- La3 Ni2 Sn4 (C2/m, #12): DFT-r2SCAN mean imaginary part of the interband dielectric function from 800 to 2500 nm 27